First-principles data

Task: estimate the CHGNet 0.3.0+D3(BJ) (machine-learned potential) result for monoclinic C7H7NO2S4 (space group P21/c, no. 14).
Answer: volume of the unit cell 995.9 Å³, number of atoms in the cell 84 and volume per atom 11.86 Å³

Task: estimate the optB86b-vdW result for trigonal MgIr2Sn2 (space group P-3m1, no. 164).
Answer: volume of the unit cell (Z = 1) 94.80 Å³

Q: What does r2SCAN meta-GGA give for ZrAu2Zn (space group Fm-3m)?
A: The volume of the unit cell is 284.5 Å³ and the number of atoms in the cell is 16.

Q: What does DFT (PBEsol) give for cubic WFe3 (space group Pm-3m, no. 221)?
A: The volume of the unit cell is 45.95 Å³, the number of formula units Z is 1 and the volume per atom is 11.49 Å³.

Q: What does DFT-LDA give for orthorhombic PbSnSe2 (space group Pmm2, no. 25)?
A: The volume of the unit cell is 106.7 Å³, the number of formula units Z is 1 and the volume per atom is 26.68 Å³.

Q: What does r²SCAN+rVV10 give for tetragonal Cd3Be2SeTe4 (space group I-4m2, no. 119)?
A: The volume of the unit cell (20 atoms) is 561.8 Å³.

Task: estimate the r²SCAN+U result for monoclinic CaCoTeO6 (space group Cc, no. 9).
Answer: volume of the unit cell 439.6 Å³ and number of formula units Z 4

Q: What does r2SCAN meta-GGA give for tetragonal ordered In0.5Ga0.5Bi (space group I-42d, no. 122)?
A: The volume of the unit cell (16 atoms) is 562.4 Å³.